Computed values

At the r2SCAN+rVV10 level, C24H20CuN14O6 (P-1, No. 2) shows a total spin moment of 1.00 μB per formula unit. At the HISS level, double perovskite La2FeCoO6 (R-3, No. 148) shows a total spin moment of 5.0 μB per formula unit.